Simulation summary

Calculations on Al on Si's site next to F on O's site in α-quartz SiO2 (P3221) with HSE06 hybrid DFT (remark: the host may rearrange around F_O(0)) yield an E$_{b}$ for neutral pair from neutral constituents (energy cost of separating the pair) of 6.31 eV.
Calculations on W on In's site next to Zr on In's site in bixbyite In2O3 (Ia-3) with HSE06 hybrid DFT yield an E$_{b}$ for ($\mathrm{W_{In}}$-$\mathrm{Zr_{In}}$)$^{••••}$ formed from $\mathrm{W_{In}}^{•••}$ + $\mathrm{Zr_{In}}^{•}$ (energy cost of separating the pair) of -0.90 eV and an E$_{b}$ for ($\mathrm{W_{In}}$-$\mathrm{Zr_{In}}$)$^{•••}$ formed from $\mathrm{W_{In}}^{•••}$ + $\mathrm{Zr_{In}}^{•}$ + e⁻ (energy cost of separating the pair) of -0.40 eV.